Calculated properties

At the r²SCAN level, AlFeHf [Amm2, #38] shows a mean Bader charge on hafnium atoms of 1.17 e, a mean Bader charge on iron atoms of -1.27 e and a mean Bader charge on aluminum atoms of 0.10 e. At the r²SCAN level, As6Ru7Sc4 [Im-3m, #229] shows a magnetization M of 0.03 Bohr magnetons per atom. At the PBEsol level, InN5Sc2Y2 [C2/m, #12] (remark: doubtful) shows a static dielectric constant ε_0 of 62.3. According to PBEsol, HfMg2Rh4Zr [P4/mmm, #123] has an elastic stiffness constant C33 of 248.3 GPa, an elastic stiffness constant C44 of 78.03 GPa, a Voigt-Reuss-Hill Poisson ratio ν_VRH of 0.318, a longitudinal sound speed in the polycrystalline material of 5.225 km/s, an aggregate shear-wave velocity V_S of 2.700 km/s and a Debye temperature from elastic constants of 359.1 K. At the r²SCAN+rVV10 with HSE06 band edges level, P3121 AlAsO4(0001) on P-3m1 Er2O2Se(0001) (remark: 4f levels left out) shows a valence band offset E_v(AlAsO4) − E_v(Er2O2Se) of -4.36 eV and a conduction band offset E_c(AlAsO4) − E_c(Er2O2Se) of -1.10 eV. At the r²SCAN+rVV10 level, ZnZrTe3 [Pm] shows a magnetization M of 0.00 Bohr magnetons per atom. At the r²SCAN level, GeMn5V6 [Immm, #71] shows a N_3d(E_F) of V in states/(eV·V atom) of 0.93, a N_3d(E_F) of Mn in states/(eV·Mn atom) of 0.31, a N_4s(E_F) of Ge in states/(eV·Ge atom) of 0.016 and a N_4p(E_F) of Ge in states/(eV·Ge atom) of 0.19. At the r²SCAN level, a neutral B monovacancy in B2Cu5O10Sn [P2_1/c, #14] (4e site (0.32, 0.25, 0.13), under B-rich conditions) shows a formation energy before geometry optimization of 10.07 eV. At the r²SCAN level, a-Ga0.6Ta0.4O1.63N0.18 deposited on 4H-SiC (remark: a learned potential made the glass) shows an insulator density of 5.879 g/cm³ and a relative permittivity of the insulating film at optical frequencies of 3.665. According to r²SCAN+rVV10, Cd4CsSb3 [P4/mmm, #123] has a mean Bader charge on cesium atoms of 0.76 e, a mean Bader charge on cadmium atoms of 0.35 e and a mean Bader charge on antimony atoms of -0.72 e. According to r²SCAN+rVV10, C15H13MnN2O4 [P-1, #2] has an effective hole mass along a direction 14° from the a axis of 8.2 mₑ and a m* of holes at 20° from the normal to (001) of 20 mₑ. At the r²SCAN+rVV10 level, C12H9BrCl2N2O4 [P-1, #2] shows an E_form of -0.26 eV atom⁻¹. According to r²SCAN, YNiGa4 [Cmcm] has an E_form of -0.56 eV atom⁻¹. According to r²SCAN+DMFT at 600 K with a fixed double counting, Fe6Ge4Sc [R-3m, #166] has a visible light transmittance of a 10 nm metal film (DMFT) of 26 %, a band gap in the paramagnetic state (DMFT optics) of 0.0 eV, a DMFT optical conductivity integrated up to 0.5 eV, normalized to the band-structure value of 72 %, an α(5000 nm) from DMFT of 25.5 per μm, a DMFT reflectance at 5000 nm of 82 % and a DMFT solar absorptance of a flat surface of 45 %. According to r²SCAN+D4, a (001)-oriented β-vanadia surface [P2_1/m, #11] has a specific surface energy of 0.17 J m-2. According to r²SCAN+rVV10, AgCd2InS4 [Cm] has a density ρ of 4.85 g/cm³, an energy relative to competing phases of 27 meV/atom and a cohesive energy of the solid of 3.24 eV atom⁻¹. At the r²SCAN level, AgSc2Sn3 [C2/c, #15] shows a bulk resistivity times mean free path along the axis where the product is largest of 30.2 ×10⁻¹⁶ Ω m². At the HSE06 + spin-orbit coupling level, n-type carriers in CaO8Sr2V2 [R-3m, #166] shows a maximum S²σ/τ at room temperature of 15 ×10¹⁰ W/(m K² s), a maximum S²σ/τ at 600 K of 23 ×10¹⁰ W/(m K² s) and a maximum S²σ/τ at 900 K of 24 ×10¹⁰ W/(m K² s). At the r²SCAN level, Ag2CuGa8 [Immm, #71] (remark: metallic, and in good metals electrons carry most of the heat) shows a Pugh's ductility index (B/G) of 3.80, a longitudinal speed of sound of 3.55 km/s, a sound velocity v_T (shear mode) of 1.57 km/s, a v_m of 1.77 km/s, a characteristic Debye temperature Θ of 202 K and a lower limit of lattice thermal conductivity of 0.55 W/m-K. At the r²SCAN+rVV10 level, C14H20CuN10O8 [P-1, #2] shows a valence band edge splitting ΔE_v between spin channels of 0.05 eV and an opposite-spin conduction band edge above the CBM of 1.87 eV. According to r²SCAN+rVV10, Si-B-O-N glass (cation ratio Si:B = 55:45, N/(N+O) = 0.1) (remark: a learned potential made the glass) has an average BEC of B of 2.16 e, an average BEC of N of -1.85 e, an average BEC of O of -1.61 e and an average BEC of Si of 3.25 e. According to HSE06, amorphous Al44La36Si20 oxide (remark: a learned potential made the glass) has a computed energy gap including band tails of 5.44 eV. According to r²SCAN+rVV10 with HSE06 band edges, a Cmcm CaTi2O4(001)/P2/c MgWO4(010) stack (remark: this method failed a lab check: a barrier's change between two metals on one substrate) has an electron injection barrier of 0.26 eV and a hole injection barrier of 4.55 eV. According to r²SCAN+rVV10, I4/mmm In(101)/Cm InGa3N4(010) [wurtzite (11-20)] has a smallest cross-interface atomic separation of 2.19 Å and an interface dipole Δ of -0.37 eV.